Calculated properties

PNF2 in Cmc2_1, orthorhombic
functional: r²SCAN and r²SCAN+rVV10
electronic permittivity: 2.29
ionic permittivity: 1.24
refractive index: 1.51
birefringence: 0.224
reflectance below the gap: 0.042
electronic polarisability: 3.79 Å³ per formula unit
measured: PNF2 (P21/c): refractive index 1.428 (at 589 nm, middle principal value, 293 K)

YbAl2S4 in Cccm, at 600 K
functional: DFT (r2SCAN)
lattice thermal conductivity: 1.5 W/(m K)
isotopically pure lattice thermal conductivity: 1.5 W/(m K)
lattice thermal conductivity in 100 nm grains: 1.3 W/(m K)
lattice thermal diffusivity: 0.83 mm²/s
isochoric heat capacity: 1.84 MJ/(m³ K)
heat capacity weighted anharmonic linewidth percent of frequency: 5.0